First-principles data

crystal, space group, theory, result
Zn₈Si, "I4/mmm, tetragonal", r²SCAN, ε2^inter(0.5 eV) 144; ε2^inter(0.75 eV) 72; ε2^inter(1 eV) 40; ε2^inter(1.25 eV) 24; ε2^inter(1.5 eV) 15; ε2^inter(2 eV) 11
Zn₈Au₃Ca₃, "Immm, orthorhombic", r²SCAN, ε2^inter(3 eV) 8.6; ε2^inter(5 eV) 4.7
Sn₂Al₂Ba, "P4/nmm, tetragonal", r²SCAN, ε2^inter(3 eV) 18; ε2^inter(5 eV) 4.6
Ag3Br4, I41/amd, r²SCAN+rVV10, ε2^inter(3 eV) 0.60; ε2^inter(5 eV) 2.3
PdMoNbTi, "P4mm, tetragonal", r²SCAN, ε2^inter(3 eV) 17; ε2^inter(5 eV) 14
TiNiP, P21/m, r²SCAN, ε2^inter(0.5 eV) 52; ε2^inter(0.75 eV) 36; ε2^inter(1 eV) 28; ε2^inter(1.25 eV) 23; ε2^inter(1.5 eV) 23; ε2^inter(2 eV) 23
Cu₄Mg₃Ge₂, "P6̄2m, hexagonal", r²SCAN, ε2^inter(3 eV) 14; ε2^inter(5 eV) 5.7
ZnNb₄C₂S, "P6̄m2, hexagonal", r²SCAN, ε2^inter(0.5 eV) 48; ε2^inter(0.75 eV) 42; ε2^inter(1 eV) 43; ε2^inter(1.25 eV) 37; ε2^inter(1.5 eV) 34; ε2^inter(2 eV) 15
Zn₂₃Y₆, "Fm3̄m, cubic", r²SCAN, ε2^inter(0.5 eV) 51; ε2^inter(0.75 eV) 45; ε2^inter(1 eV) 44; ε2^inter(1.25 eV) 43; ε2^inter(1.5 eV) 38; ε2^inter(2 eV) 24
MnAu6Ge, I4/mmm, r²SCAN, ε2^inter(3 eV) 15; ε2^inter(5 eV) 6.2
Mo₆RbSe₇, "R3̄, rhombohedral", r²SCAN, ε2^inter(0.5 eV) 11; ε2^inter(0.75 eV) 11; ε2^inter(1 eV) 6.9; ε2^inter(1.25 eV) 4.1; ε2^inter(1.5 eV) 3.7; ε2^inter(2 eV) 8.8
In₂NiMg₂, "Ibam, orthorhombic", r²SCAN, ε2^inter(3 eV) 14; ε2^inter(5 eV) 3.1
ZnPtIrV, "P4mm, tetragonal", r²SCAN, ε2^inter(0.5 eV) 65; ε2^inter(0.75 eV) 42; ε2^inter(1 eV) 41; ε2^inter(1.25 eV) 42; ε2^inter(1.5 eV) 42; ε2^inter(2 eV) 30
Ca3Ni2Si4, C2/m, r²SCAN, ε2^inter(0.5 eV) 33; ε2^inter(0.75 eV) 27; ε2^inter(1 eV) 15; ε2^inter(1.25 eV) 17; ε2^inter(1.5 eV) 12; ε2^inter(2 eV) 11
Pd₂NbTi, "P4/mmm, tetragonal", r²SCAN, ε2^inter(3 eV) 13; ε2^inter(5 eV) 11
CuPd₂MgH, "P4/mmm, tetragonal", r²SCAN, ε2^inter(3 eV) 7.8; ε2^inter(5 eV) 4.0